Calculated properties

Al₂(SeO₄)₃ [R3̄] was studied in r²SCAN, where its average phonon frequency of the Al atoms equals 394 1/cm, its average phonon frequency of the Se atoms equals 359 1/cm and its average phonon frequency of the O atoms equals 482 1/cm. Within r²SCAN+U, Cs₂RbCeF₆ [P2₁/c] is found to have a site-resolved magnetic moment (Ce) of 0.93 μ_B. Sc₂MgC [R3̄m] was studied in r²SCAN, where its DOS at EF equals 0.36 per eV per atom. Within r²SCAN, the (011) surface of wolframite-type MgWO4 [P2/c] (ending in O over Mg) is found to have an azimuthally averaged tensile surface stress of 0.8 N/m.